We ran DFT (r2SCAN) on ordered Mg0.5Zn0.5Pd3 (space group No. 123) and found that its absorption cross section per unit volume of a small sphere in water from 400 to 700 nm is 16 μm²/μm³ and its absorption cross section per unit volume of a small sphere in water from 700 to 1350 nm is 5.1 μm²/μm³.

We ran r2SCAN+rVV10 on Sn2Bi2Te5 (space group No. 164) and found that its absorption cross section per unit volume of a small sphere in water from 400 to 700 nm is 8.2 μm²/μm³ and its absorption cross section per unit volume of a small sphere in water from 700 to 1350 nm is 2.6 μm²/μm³.

When Mo3Rh2N (space group P4132) is calculated with DFT (r2SCAN), the absorption cross section per unit volume of a small sphere in water from 400 to 700 nm is 7.7 μm²/μm³ and the absorption cross section per unit volume of a small sphere in water from 700 to 1350 nm is 2.6 μm²/μm³.

We ran DFT (r2SCAN) on Ni5MgB2 (space group No. 71) and found that its absorption cross section per unit volume of a small sphere in water from 400 to 700 nm is 18 μm²/μm³ and its absorption cross section per unit volume of a small sphere in water from 700 to 1350 nm is 4.2 μm²/μm³.

We ran DFT (r2SCAN) on La4AuIn12 (space group Im-3m) and found that its absorption cross section per unit volume of a small sphere in water from 400 to 700 nm is 17 μm²/μm³ and its absorption cross section per unit volume of a small sphere in water from 700 to 1350 nm is 3.1 μm²/μm³.

We ran DFT (r2SCAN) on Al4NiCa2Si2 (space group No. 139) and found that its absorption cross section per unit volume of a small sphere in water from 400 to 700 nm is 8.8 μm²/μm³ and its absorption cross section per unit volume of a small sphere in water from 700 to 1350 nm is 4.1 μm²/μm³.

When Sc5Bi4Te (space group I4/m) is calculated with r2SCAN+rVV10, the absorption cross section per unit volume of a small sphere in water from 400 to 700 nm is 12 μm²/μm³ and the absorption cross section per unit volume of a small sphere in water from 700 to 1350 nm is 5.0 μm²/μm³.

When Zn3RhBa (space group No. 74) is calculated with DFT (r2SCAN), the absorption cross section per unit volume of a small sphere in water from 400 to 700 nm is 20 μm²/μm³ and the absorption cross section per unit volume of a small sphere in water from 700 to 1350 nm is 9.4 μm²/μm³.

When In5Zn2Ti4 (space group No. 10) is calculated with DFT (r2SCAN), the absorption cross section per unit volume of a small sphere in water from 400 to 700 nm is 14 μm²/μm³ and the absorption cross section per unit volume of a small sphere in water from 700 to 1350 nm is 4.7 μm²/μm³.

We ran DFT (r2SCAN) on InTlHf4C2 (space group No. 187) and found that its absorption cross section per unit volume of a small sphere in water from 400 to 700 nm is 15 μm²/μm³ and its absorption cross section per unit volume of a small sphere in water from 700 to 1350 nm is 5.3 μm²/μm³.

We ran DFT (r2SCAN) on Ca2RhPt3Sb4 (space group P-4m2) and found that its absorption cross section per unit volume of a small sphere in water from 400 to 700 nm is 24 μm²/μm³ and its absorption cross section per unit volume of a small sphere in water from 700 to 1350 nm is 6.6 μm²/μm³.

When Ga2Zn3Ca (space group No. 12) is calculated with DFT (r2SCAN), the absorption cross section per unit volume of a small sphere in water from 400 to 700 nm is 12 μm²/μm³ and the absorption cross section per unit volume of a small sphere in water from 700 to 1350 nm is 4.4 μm²/μm³.

When AlIn5Sr (space group No. 123) is calculated with DFT (r2SCAN), the absorption cross section per unit volume of a small sphere in water from 400 to 700 nm is 13 μm²/μm³ and the absorption cross section per unit volume of a small sphere in water from 700 to 1350 nm is 2.4 μm²/μm³.

When Ga8Pt2Ir (space group No. 12) is calculated with DFT (r2SCAN), the absorption cross section per unit volume of a small sphere in water from 400 to 700 nm is 13 μm²/μm³ and the absorption cross section per unit volume of a small sphere in water from 700 to 1350 nm is 5.1 μm²/μm³.

We ran DFT (r2SCAN) on Sn2PdY (space group No. 129) and found that its absorption cross section per unit volume of a small sphere in water from 400 to 700 nm is 25 μm²/μm³ and its absorption cross section per unit volume of a small sphere in water from 700 to 1350 nm is 2.9 μm²/μm³.

We ran DFT (r2SCAN) on Ti4GeC2Bi (space group No. 187) and found that its absorption cross section per unit volume of a small sphere in water from 400 to 700 nm is 14 μm²/μm³ and its absorption cross section per unit volume of a small sphere in water from 700 to 1350 nm is 6.3 μm²/μm³.

When TaNbW2B4 (space group Pmm2) is calculated with DFT (r2SCAN), the absorption cross section per unit volume of a small sphere in water from 400 to 700 nm is 15 μm²/μm³ and the absorption cross section per unit volume of a small sphere in water from 700 to 1350 nm is 4.7 μm²/μm³.

We ran DFT (r2SCAN) on V7Si (space group No. 139) and found that its absorption cross section per unit volume of a small sphere in water from 400 to 700 nm is 11 μm²/μm³ and its absorption cross section per unit volume of a small sphere in water from 700 to 1350 nm is 4.4 μm²/μm³.

When Sc6CuSn2 (space group P-62m) is calculated with DFT (r2SCAN), the absorption cross section per unit volume of a small sphere in water from 400 to 700 nm is 19 μm²/μm³ and the absorption cross section per unit volume of a small sphere in water from 700 to 1350 nm is 6.6 μm²/μm³.

We ran DFT (r2SCAN) on Al2Au3Sc (space group No. 194) and found that its absorption cross section per unit volume of a small sphere in water from 400 to 700 nm is 16 μm²/μm³ and its absorption cross section per unit volume of a small sphere in water from 700 to 1350 nm is 4.6 μm²/μm³.

We ran DFT (r2SCAN) on Al5ZnSc2 (space group No. 55) and found that its absorption cross section per unit volume of a small sphere in water from 400 to 700 nm is 11 μm²/μm³ and its absorption cross section per unit volume of a small sphere in water from 700 to 1350 nm is 5.4 μm²/μm³.

We ran DFT (r2SCAN) on CoTi5 (space group No. 63) and found that its absorption cross section per unit volume of a small sphere in water from 400 to 700 nm is 12 μm²/μm³ and its absorption cross section per unit volume of a small sphere in water from 700 to 1350 nm is 4.3 μm²/μm³.

We ran DFT (r2SCAN) on PtMnTi2Sb2 (space group No. 160) and found that its absorption cross section per unit volume of a small sphere in water from 400 to 700 nm is 8.8 μm²/μm³ and its absorption cross section per unit volume of a small sphere in water from 700 to 1350 nm is 2.9 μm²/μm³.

When Y2ZrZn6 (space group P6/mmm) is calculated with DFT (r2SCAN), the absorption cross section per unit volume of a small sphere in water from 400 to 700 nm is 23 μm²/μm³ and the absorption cross section per unit volume of a small sphere in water from 700 to 1350 nm is 6.5 μm²/μm³.